Simulation summary

huntite-type terbium iron borate / r²SCAN+U (remark: 4f levels left out) / energy above hull (E_hull) 19 meV/atom / density 4.66 g cm⁻³ / net moment of the non-4f electrons 0.00 μB per formula unit
BeZnTe2, thin film exposing the (010) face, thickness ≈ 8 Å, indexed as {11-20} in the underlying hexagonal cell / rev-vdW-DF2 / CBM depth below vacuum 3.37 eV
Ra4Pd [P2/m] / r²SCAN+rVV10 / average QTAIM atomic volume of Ra 61.6 Å3 / average QTAIM atomic volume of Pd 43.1 Å3
PdSiS3 [C2/m], at a temperature of 600 K / r²SCAN+rVV10 / third- to second-order force ratio F3/F2 in percent at classical thermal displacements 22 / four-phonon percentage of the total scattering rate of heat-carrying phonons 19 / coherences' conductivity κC as a percentage of total lattice thermal conductivity 2
CuInAl4S8 [R3m] / r2SCAN / rms atomic displacement of copper per Cartesian direction at 298 K 0.106 Å / rms atomic displacement of indium per Cartesian direction at 298 K 0.090 Å / rms atomic displacement of aluminum per Cartesian direction at 298 K 0.088 Å / rms atomic displacement of sulfur per Cartesian direction at 298 K 0.081 Å
TaF5 [C2/m] / r²SCAN+rVV10 / rms atomic displacement of tantalum per Cartesian direction at 0 K 0.035 Å / rms atomic displacement of fluorine per Cartesian direction at 0 K 0.068 Å
Pu(SO4)2 [R3] / r²SCAN+U / magnitude of the spin contribution to the plutonium magnetic moment in the presence of SOC 3.42 Bohr magnetons / total spin magnetization with SOC 3.84 μB per formula unit
Nb4Al3 [P6/mmm] / r2SCAN / bulk elastic modulus 165 GPa
VRhPd2 [Pmmn] / r2SCAN / Vzz(Pd) -1.16 ×10²¹ V/m² / ηQ(Pd) 0.50 / size of the Pd NMR quadrupolar coupling CQ 18.5 MHz / max. NQR freq. (Pd) 5.32 MHz
CaErO(BO3) [Pnma] / r2SCAN (remark: 4f levels left out) / calculated min. direct gap 4.97 eV
Sc2Ir5AlSi2 [P4/mbm] / r2SCAN / size of the Al NMR quadrupolar coupling CQ 0.898 MHz / max. NQR freq. (Al) 0.269 MHz / Vzz(Si) -1.66 ×10²¹ V/m²
K2Co(HPO3)2·2H2O(001) slab [C2/m], H-terminated, with O beneath, from the bulk band edges / HSE06 / surface ionization energy 6.00 eV